First-principles data

LaOsSi3 (I4mm)
functional: GGA-PBE
unit cell volume (Z = 2): 184.7 Å³

Be3Zn2S3Se2 (R3m)
functional: PET-OMat-S (machine-learned potential)
unit cell volume (hexagonal axes, 30 atoms): 538.9 Å³

Hf3Ru2Pd (P4/mmm)
functional: r²SCAN
unit cell volume: 103.8 Å³
number of formula units Z: 1

Y2GaAl (P4/mmm)
functional: LDA
unit cell volume: 86.19 Å³
number of formula units Z: 1